First-principles data

Formula; Symmetry; Theory; ΔHf [eV per atom]
K2Ba2Pt; R-3m; r2SCAN; -0.43